First-principles data

crystal; space group; method; result
Ti7WN8; Fm-3m; r2SCAN; "volume of the unit cell 610.6 Å³; number of atoms in the cell 64"
InGaPAs; Pmm2; LDA; "conventional cell volume 93.69 Å³; number of formula units Z 1; volume per atom 23.42 Å³"